Simulation summary

Compound  Space group  System  Functional  Result
CuGaTeSe  Cc  at 300 K  r2SCAN+rVV10  ω at 50% κ_ph accumulation (100 nm grains) 49 1/cm; ω at 90% κ_ph accumulation (100 nm grains) 102 1/cm
CsFeBr4  Pnma  -  HSE  calculated lowest direct bandgap 3.08 eV
cubic K₂LuIO₆  Fm-3m, #225  -  HSE  calculated bandgap energy 4.01 eV
tetragonal CeCuOS  P4/nmm, #129  -  r²SCAN  depth of the opposite-spin VBM below the overall VBM 1.31 eV; opposite-spin conduction band edge above the CBM 0.39 eV
hexagonal Ru₃Rh(10-11) surface  P6₃/mmc, #194  -  GGA-PBEsol  surface energy σ 2.96 J m⁻²
monoclinic CaFeOS  P2₁, #4  -  HISS  net magnetic moment μ 0.00 μ_B/atom
tetragonal Hf₄RhZn  P4/mmm, #123  -  r²SCAN  d_NN(Hf–Rh) 2.82 Å; d_NN(Hf–Zn) 2.89 Å
orthorhombic CsLuZnSe₃  Cmcm, #63  -  r2SCAN+rVV10  electron effective mass along a 0.23 m_0; m_e*[001] 1.2 m_0; electron effective mass along [010] 2.1 m_0